C₁₅H₁₇NO₃ (P2₁)
functional: r2SCAN+rVV10
effective mass of electrons: 3.50 m_e

GeH₃Cl (Cmc2₁)
functional: r2SCAN+D3(BJ)-ATM
effective mass of electrons: 0.57 m_e

In₂CaSiO₆ (Cc)
functional: DFT-r2SCAN
effective mass of electrons: 0.37 m_e

VTi₂Se₄ (C2/m)
functional: DFT-r2SCAN
effective mass of electrons: 2.60 m_e

AuAgK₂Rb₂P₂ (C2), 1 + 1 superlattice
functional: DFT-PBEsol
effective mass of electrons: 0.32 m_e

HgMgSe₂ (I-42d)
functional: r2SCAN, without spin-orbit coupling, over all directions
effective mass of electrons: 0.15 m_e

AgInO(SO4) (C2/c)
functional: DFT-r2SCAN
effective mass of electrons: 0.42 m_e

LuGaO3 (Pm-3m)
functional: rSCAN
effective mass of electrons: 0.50 m_e

SnCs₂F₂Br₄ (C2/m)
functional: DFT-PBEsol
effective mass of electrons: 0.61 m_e

ZnSr₂PoO₆ (C2/m)
functional: DFT-r2SCAN
effective mass of electrons: 0.48 m_e

C₁₀H₄F₄O₂ (P-1)
functional: r2SCAN+rVV10
effective mass of electrons: 1.90 m_e

Cu4InGaAl2S8 (Amm2)
functional: GLLB-SC
effective mass of electrons: 0.23 m_e

Cd3Zn2SeTe4 (I-4m2)
functional: PBEsol+U
effective mass of electrons: 0.06 m_e

C10H8I2N2Zn (C2/c)
functional: r2SCAN+rVV10
effective mass of electrons: 4.50 m_e

VMn₂O₉ (P2₁)
functional: r2SCAN+U+rVV10
effective mass of electrons: 6.70 m_e

NaDy(SO4)2·H2O (P3121)
functional: DFT-r2SCAN
effective mass of electrons: 0.56 m_e

GaNaGe (P6₃/mmc)
functional: EV93
effective mass of electrons: 0.39 m_e

RbCs₃Br₄ (Cmmm)
functional: DFT-PBEsol
effective mass of electrons: 0.37 m_e

Na2ThAs2 (P-3m1)
functional: vdW-DF-cx
effective mass of electrons: 0.54 m_e

MnCaLi₂Cl₈ (P-1)
functional: r2SCAN+U+rVV10
effective mass of electrons: 1.90 m_e

Sr2CoO3Cl (P21/m)
functional: r2SCAN+U
effective mass of electrons: 8.50 m_e

Mo₃Rb₂CsF₁₂ (R-3m)
functional: r2SCAN+U
effective mass of electrons: 2.70 m_e

Sn₂MgCa₂BaO₈ (P-3)
functional: DFT (LDA)
effective mass of electrons: 0.36 m_e

MnAl2O4 spinel (Fd-3m)
functional: r2SCAN+U
effective mass of electrons: 0.39 m_e

Sb₂SeS₂ (C2/m)
functional: r2SCAN+rVV10
effective mass of electrons: 0.37 m_e

OsCs₂H₇ (C2/c)
functional: DFT-r2SCAN
effective mass of electrons: 17.00 m_e

SrPbZn2O2S2 (P3m1)
functional: DFT-r2SCAN
effective mass of electrons: 0.33 m_e

C₃H₅N₄NaO₆ (P2₁/c)
functional: r2SCAN+rVV10
effective mass of electrons: 22.00 m_e

Tl₂KCsTe₂ (P-3m1)
functional: r2SCAN+rVV10
effective mass of electrons: 0.46 m_e

Li4MnNbW2O12 (P1)
functional: r2SCAN+U
effective mass of electrons: 0.76 m_e

Ru₂K₄OBr₁₀ (I4/mmm)
functional: r2SCAN+rVV10
effective mass of electrons: 17.00 m_e

BeLi₂SiSe₄ (I-4)
functional: DFT-r2SCAN
effective mass of electrons: 0.41 m_e